Calculated properties

rVV10 run on YRu3AlSn [P-6m2] finished: DOS near EF (about ±0.4 eV) = 1.128 states/eV per atom
r2SCAN run on Ti2SrO5 [C2] finished: elastic stiffness constant C11 = 224 GPa, elastic stiffness constant C12 = 94.6 GPa, elastic stiffness constant C13 = 101 GPa, elastic stiffness constant C22 = 271 GPa, elastic stiffness constant C23 = 112 GPa, elastic stiffness constant C33 = 154 GPa
r2SCAN+D3(BJ) run on Ti2HfS5Se [P3m1], on the lattice of HfZr2S5Se finished: lowest optical phonon frequency at Γ (imaginary shown as negative) = -49.94 cm^-1
r2SCAN run on AuFe2Sc8 [C2/m] finished: maximum integrated spin magnetization within an atomic sphere = 1.94 μ_B
r2SCAN run on Mn3W4 [P6/mmm] finished: E_form = 0.1 eV atom⁻¹
r2SCAN+rVV10 run on SnBaAs2 [I4/mcm] finished: ⟨q_Bader⟩(Ba) = 1.32 e, ⟨q_Bader⟩(Sn) = 0.72 e, ⟨q_Bader⟩(As) = -1.02 e
r2SCAN+rVV10 run on Li2NaI2Br [Cmc21] finished: E_form = -1.5 eV atom⁻¹
Stillinger-Weber (force field) run on hexagonal ZnSe, +5.4% shear strain between [11-20] and [1-100] finished: E(ε) − E(0) = 5.826 meV/atom, τ_shear = 1.552 GPa
r2SCAN+rVV10 run on SnSrTe2 [R-3m] finished: mean onsite force constant of the strontium atoms = 63 N/m, mean onsite force constant of the tin atoms = 39 N/m, mean onsite force constant of the tellurium atoms = 58 N/m
r2SCAN+rVV10 run on CaSnAs [P4/nmm] finished: ρ × λ (worst axis) = 70.7 ×10⁻¹⁶ Ω m²
HSE06 + spin-orbit coupling run on ordered CdSnAs0.5P1.5 [C2], hole transport finished: Seebeck coefficient at 300 K and a carrier concentration of 1e+18 cm⁻³ = 420 uV/K, Seebeck coefficient at 300 K and a carrier concentration of 1e+19 cm⁻³ = 246 uV/K, Seebeck coefficient at 300 K and a carrier concentration of 1e+20 cm⁻³ = 120 uV/K, Seebeck coefficient at 300 K and a carrier concentration of 1e+21 cm⁻³ = 45 uV/K
r2SCAN run on Sr3Mg8Zn3 [Immm] finished: first-neighbor distance r(Mg–Zn) = 2.77 Å, first-neighbor distance r(Sr–Zn) = 3.39 Å, first-neighbor distance r(Sr–Mg) = 3.47 Å
r2SCAN+rVV10 run on TlIn5Se8 [C2/m] finished: distance to the convex hull = 1 meV/atom, cohesive energy (E_coh) = 3.33 eV atom⁻¹, mass density = 6.22 g/cm³, heat of formation with spin-orbit effects included = -0.658 eV atom⁻¹
r2SCAN + spin-orbit coupling run on V2MnMgO6 [Cm] finished: orbital moment μL of Mn for spins parallel to [0.25 −0.30 1] = -0.003 μ_B, orbital moment μL of Mn for spins parallel to [−0.26 1 0.23] = -0.002 μ_B
r2SCAN run on ordered TiGe0.5Si0.5 [Amm2] finished: electrical resistivity along the a axis at 300 K = 22 μΩ·cm, ρ (I ∥ b) at 300 K = 26 μΩ·cm, c-axis resistivity at 300 K = 30 μΩ·cm
r2SCAN run on ReAcPO [P4/nmm] finished: first-neighbor distance r(Re–P) = 2.41 Å, first-neighbor distance r(Ac–O) = 2.43 Å
r2SCAN run on Ba5Sn2Bi [I4/mcm] finished: bismuth 6s occupation number per atom = 1.9, Bi 6s-band center vs. EF (occupied states) = -10.47 eV, bismuth 6p occupation number per atom = 4.9, Bi 6p-band center vs. EF (occupied states) = -1.99 eV
r2SCAN+rVV10 run on Rb2Li2PaSe4 [C2/m] finished: first-neighbor distance r(Li–Se) = 2.54 Å, first-neighbor distance r(Pa–Se) = 2.86 Å, first-neighbor distance r(Rb–Se) = 3.49 Å
r2SCAN+rVV10 with HSE06 band edges run on bilayer with PtSeS on top of MoSeTe (remark: this method failed a lab check: barrier for holes) finished: valence-band offset (MoSeTe minus PtSeS) = 1.52 eV
r2SCAN+rVV10 run on Sr2TeBr2 [R-3m] finished: r2SCAN phonon thermal conductivity in the a direction at 300 K from Boltzmann transport theory = 3.10 W/m·K, b-axis κl at T = 300 K obtained by solving the BTE with the r²SCAN functional = 3.10 W/m·K, r2SCAN BTE lattice thermal conductivity along c at 300 K = 0.74 W/m·K, thermal-conductivity-weighted median phonon mean free path at 300 K from r2SCAN BTE calculations = 24.3 nm, isotopically pure average lattice thermal conductivity at 300 K (r2SCAN, BTE) = 2.33 W/m·K, four-phonon (4ph) share of scattering among the phonons responsible for heat transport at 300 K from the Peierls–Boltzmann equation in r2SCAN = 13.8 %
r2SCAN run on Ca2CrN3 [P-1] finished: hole effective mass at 45° from the normal to the ab plane = 1.9 m_e, hole effective mass mh* at 24° from the (100) normal = 4.0 m_e, hole effective mass mh* at 23° from [001] = 4.1 m_e
r2SCAN+U run on BaCu4TiO17P4 [P4/nmm] finished: first-neighbor distance r(P–O) = 1.53 Å, first-neighbor distance r(Ti–O) = 1.71 Å, first-neighbor distance r(Cu–O) = 1.93 Å, first-neighbor distance r(Ba–O) = 2.81 Å
r2SCAN+rVV10 run on ThLiKSe3 [Cmcm] finished: abs(CQ) for Li = 0.044 MHz, highest-frequency Li NQR line = 0.023 MHz, electric field gradient Vzz at Th = -14.1 ×10²¹ V/m², η of the EFG at Th = 0.95, abs(CQ) for Th = 1057 MHz, highest-frequency Th NQR line = 282 MHz
r2SCAN run on CrBaTeO6 [C2], at 600 K finished: κph = 1.9 W/m·K, κ_lat without phonon-isotope scattering = 1.9 W/m·K, lattice thermal conductivity κL for 100 nm grains = 1.7 W/m·K, lattice thermal diffusivity (D_lat) = 0.73 mm²/s, CV per unit volume = 2.58 MJ/(m³ K), specific-heat-weighted anharmonic phonon linewidth in percent of frequency = 6.2
r2SCAN run on GaRhMg [P-6m2] finished: first-neighbor distance r(Rh–Ga) = 2.45 Å, first-neighbor distance r(Mg–Rh) = 2.88 Å
r2SCAN run on TaSi2 on AlSb(110) finished: interface energy = 1.60 J m-2
SevenNet-l3i5 (machine-learned potential) run on SnLi2MgTe4 [I-4] finished: bulk modulus B = 26 GPa
r2SCAN run on amorphous Zr–Ir–Cu–Ta (36 at.% Zr, 26 at.% Ir, 21 at.% Cu and 17 at.% Ta) (remark: a learned potential made the glass; not converged) finished: absolute Seebeck coefficient at 300 K = 1.2 uV/K
PBEsol run on InCu2 [Cmcm], +0.5% biaxial strain in the (001) plane finished: computed band gap Eg = 0.0 eV
r2SCAN run on Rb4Pa3UO12 [Im-3m] finished: width of the fully spin-polarized energy window below the VBM = 1.59 eV, onset of opposite-spin states above the bottom of the conduction band = 0.01 eV
r2SCAN run on Ir12Rh3Mn [P4/mmm] finished: shortest Ir–Ir distance = 2.70 Å, first-neighbor distance r(Mn–Ir) = 2.70 Å, first-neighbor distance r(Rh–Ir) = 2.70 Å
r2SCAN run on Zr2TiAg [P4/mmm] (remark: metallic, and in good metals electrons carry most of the heat) finished: B/G = 2.26, vl = 4.93 km s⁻¹, transverse wave speed cT = 2.60 km s⁻¹, Debye-averaged speed of sound = 2.91 km s⁻¹, ΘD = 318 K, κ_min = 0.76 W/m·K